Calculated properties

Q: What does HSE give for In substituting for Sn in MgRhCuSn in F-43m (7.69% In)?
A: The density of states N(E) averaged over approximately E_F ± 0.4 eV is 0.324 states/eV per atom.

Task: estimate the r²SCAN result for BaGa2Si2Sr in P-3m1.
Answer: highest phonon energy ħω_max 45 meV

Task: estimate the r²SCAN result for neutral Va_O in CuO3Y in Pbcm (site 4c at 0.34 0.25 0, O-rich).
Answer: formation energy before geometry optimization 3.24 eV and Δμ_tot 2 Bohr magnetons

Q: What does r2SCAN with HSE06 band edges give for C_O in magnesium sulphate in Pnma (site 8d at 0.12 0.07 0.34)?
A: The ZPL energy for electron capture by the +1 charge state is 4.36 eV, the Franck–Condon relaxation energy on electron trapping by the +1 charge state is 1.38 eV, the avg. phonon energy (e⁻ capture at q = +1) is 105 meV, the lower-bound Huang-Rhys factor for capture of an electron by the defect with charge +1 is 13.2, the classical electron capture barrier for charge state +1 is 1.60 eV and the PL peak position for radiative electron capture by the +1 charge state is 2.98 eV.

Q: What does r2SCAN+U give for dysprosium chromate in I4122 (remark: 4f levels left out)?
A: The convex hull distance ΔE_hull is 0.0 meV/atom, the D_calc is 5.88 g/cm3 and the total magnetic moment μ_tot excluding 4f electrons is 1 μB per formula unit.

Task: estimate the r2SCAN shifted to the HSE06 gap result for F5IrRb in C2/c.
Answer: refractive index at 589 nm nearly normal to the bc plane 1.65, refractive index at 589 nm for light polarized along b 1.65 and RI at 589 nm (6° from the c axis) 1.70

Task: estimate the r²SCAN result for BaFe2OS2 in Pmmn.
Answer: m*_DOS (electrons) 5.3 m_e, conduction-band effective DOS at 300 K 3.1e+20 per cm³, energy separation to the next conduction band of the same spin 0.00 eV, valence-band hole effective mass 10 m_e, hole density-of-states effective mass 15 m_e and N_v at 300 K 1.4e+21 per cm³

Task: estimate the r2SCAN+U result for cerium oxychloride in P4/nmm.
Answer: m_h (∥ ab) 8.3 m_e

Q: What does r2SCAN+U+rVV10 give for ClCuH3O3Zn in P21/m?
A: The maximum spin moment within an atomic sphere is 0.72 Bohr magnetons and the altermagnetic stabilisation energy, min E_other − min E_AM is -0.8 meV per magnetic atom.

Q: What does r²SCAN give for AgNi2Sc8 in C2/m?
A: The cell volume per atom is 21.0 Å^3/atom.

Q: What does r²SCAN give for F6GaY in Fm-3m?
A: The unit-cell parameter a is 8.111 Å, the D_calc is 3.393 g/cm3, the mean nearest-neighbor separation is 1.921 Å, the minimum first-shell distance around Y is 2.170 Å and the maximum distance from Y to its first-shell neighbors is 2.170 Å.

Q: What does DD-RSH-CAM give for P_Se in sodium triselenide in Pnma (site 4c at 0.38 0.25 0.2)?
A: The charge-state transition level (+/0) referenced to the VBM is 0.31 eV, the charge-state transition level (+/0) under the CBM is 1.49 eV, the charge-state transition level (0/−) referenced to the VBM is 1.61 eV and the charge-state transition level (0/−) under the CBM is 0.19 eV.